Simulation summary

NaSrAs in P-62m was studied in r2SCAN meta-GGA, where its unit cell volume (Z = 3) equals 243.5 Å³. Within HSE12s+SOC, Nb2N in P63/mmc is found to have a unit cell volume (Z = 2) of 79.85 Å³. zirconium titanium oxide (ZrTi3O8) in Pc was studied in HSE06 hybrid DFT, where its unit cell volume equals 269.3 Å³ and its number of formula units Z equals 2. lanthanum tin selenide (LaSnSe) in P4/nmm was studied in r2SCAN+SOC, where its unit cell volume equals 171.8 Å³ and its number of atoms in the cell equals 6. Within DFT (PBEsol), CdTiO2Se in P4/mmm is found to have a unit cell volume of 77.35 Å³ and a number of formula units Z of 1. calcium zinc sulfide (Ca2ZnS3) in P-3m1 was studied in MACE-MPA-0 (machine-learned potential), where its unit cell volume (Z = 1) equals 126.0 Å³. TaWMo4 intermetallic in Cmmm was studied in r2SCAN meta-GGA, where its unit cell volume (Z = 2) equals 192.7 Å³. CaSi in F-43m was studied in MACE-MPA-0 (machine-learned potential), where its unit cell volume (8 atoms) equals 361.1 Å³. Within DFT-LDA, Hf2Si3C3Sn2 in R3m is found to have a unit cell volume (hexagonal axes, Z = 3) of 479.2 Å³. Within HSE12, VWIrPt intermetallic in Pmmm is found to have a unit cell volume of 56.82 Å³, a number of formula units Z of 1 and a volume per atom of 14.20 Å³. chalcopyrite BeSnAs2 in I-42d was studied in r2SCAN meta-GGA, where its unit cell volume (16 atoms) equals 355.8 Å³. Ta3C2 in P-3m1 was studied in r2SCAN meta-GGA, where its unit cell volume equals 255.0 Å³ and its number of atoms in the cell equals 20. B2 AuLu in Pm-3m was studied in WC, where its unit cell volume (Z = 1) equals 42.23 Å³. Within PET-OMat-S (machine-learned potential), Ba3RuN3 in P63/m is found to have a unit cell volume (14 atoms) of 335.1 Å³. Within GFN1-xTB (tight binding), SiGe7 in Pmm2 is found to have a unit cell volume of 192.3 Å³ and a number of formula units Z of 1. Al3InN2As2 in Cmm2 was studied in BEEF-vdW, where its unit cell volume (16 atoms) equals 279.1 Å³ and its volume per atom equals 17.44 Å³. Within rev-vdW-DF2, Zr2P2TeSe in Imm2 is found to have a unit cell volume (12 atoms) of 249.0 Å³. Within r2SCAN meta-GGA, CaPt2Au3 intermetallic in P6/mmm is found to have a unit cell volume (6 atoms) of 117.7 Å³. NiMo2 intermetallic in P-3m1 was studied in r2SCAN meta-GGA, where its unit cell volume equals 42.53 Å³ and its number of formula units Z equals 1. Mg2Y intermetallic in P6/mmm was studied in r2SCAN meta-GGA, where its unit cell volume (3 atoms) equals 79.20 Å³ and its volume per atom equals 26.40 Å³. Within r2SCAN meta-GGA, strontium manganese oxide (Sr5MnO7) in P4/mmm is found to have a unit cell volume (13 atoms) of 193.8 Å³. HfTiSSe3 in P3m1 was studied in r2SCAN+rVV10, where its unit cell volume equals 138.0 Å³, its number of formula units Z equals 1 and its volume per atom equals 23.00 Å³. t-tellurium was studied in PBE+D3(BJ), where its unit cell volume equals 96.41 Å³ and its number of atoms in the cell equals 3. scandium indium nitride (ScInN2) in P4/nmm was studied in SevenNet-0 (machine-learned potential), where its unit cell volume equals 97.78 Å³ and its number of atoms in the cell equals 8. Within PET-OMAD-S+D3(BJ) (machine-learned potential), InTe (indium monotelluride) in R3m is found to have a unit cell volume (hexagonal axes, 12 atoms) of 391.9 Å³. Within PBE+U, EuSi4O9 in P-6c2 is found to have a unit cell volume of 343.6 Å³ and a number of formula units Z of 2. Within PET-OMAD-S (machine-learned potential), MgTiSe3 in R-3 is found to have a unit cell volume (hexagonal axes) of 649.3 Å³, a number of atoms in the cell of 30 and a volume per atom of 21.64 Å³. Within r2SCAN meta-GGA, magnesium cadmium zinc oxide (MgCdZn3O5) in Imm2 is found to have a unit cell volume (20 atoms) of 251.8 Å³ and a volume per atom of 12.59 Å³. Ga6AlAs6Sb in Cm was studied in PET-MAD-S 1.6 (machine-learned potential), where its unit cell volume (28 atoms) equals 663.0 Å³ and its volume per atom equals 23.68 Å³. Fr6O2IBr in P-6m2 was studied in PET-MAD-S 1.6+D3(BJ) (machine-learned potential), where its unit cell volume equals 414.2 Å³, its number of formula units Z equals 1 and its volume per atom equals 41.42 Å³. ZnSe (zinc(II) selenide) in P6_3mc was studied in HSE06 hybrid DFT, where its unit cell volume (Z = 10) equals 463.3 Å³. Within mBEEF, ScHfIrCu in F-43m is found to have a unit cell volume (16 atoms) of 266.8 Å³.